First-principles data

TlGaTeS (space group Fmmm), temperature: 900, bands: hse06, doping: 19
functional: r²SCAN's bands fitted to HSE06's (with spin-orbit coupling)
band gap E<sub>g</sub> used in the calculation (HSE06 including spin–orbit interaction, overlap counted as negative): 0.61 eV